[PBEsol] RhCo3C [Pm-3m, no. 221]: conventional cell volume = 51.80 Å³, number of atoms in the cell = 5
[r2SCAN] Mn2SnSeS3 [Amm2]: conventional cell volume (Z = 2) = 290.1 Å³, volume per atom = 20.72 Å³
[PET-OMAD-S (machine-learned potential)] Zn3CdS3Se [Cm]: conventional cell volume = 340.8 Å³, number of formula units Z = 2
[r2SCAN] La5Si2O12 [C2/m]: conventional cell volume (Z = 2) = 545.2 Å³, volume per atom = 14.35 Å³
[PBEsol] Ta2SnO6 [C2/m]: conventional cell volume = 259.0 Å³, number of formula units Z = 2, volume per atom = 14.39 Å³
[r2SCAN] MgAu4Sn5 [Pmc21, no. 26]: conventional cell volume = 469.8 Å³, number of atoms in the cell = 20
[SOGGA11] In2Al4N5As [Cm, no. 8]: conventional cell volume = 327.6 Å³, number of atoms in the cell = 24
[r2SCAN+rVV10] Th3C4As [I222, no. 23]: conventional cell volume (16 atoms) = 306.1 Å³
[r2SCAN] MoNi6Zn [Pmm2]: conventional cell volume (Z = 1) = 90.16 Å³
[r2SCAN] TaMoO4 [C2/m]: conventional cell volume (24 atoms) = 277.7 Å³
[r2SCAN] Sr5Mn5Zn4Ge10 [I-4, no. 82]: conventional cell volume (48 atoms) = 1008 Å³
[r2SCAN] Ca2Cu2AsP [P-6m2]: conventional cell volume (6 atoms) = 114.5 Å³, volume per atom = 19.08 Å³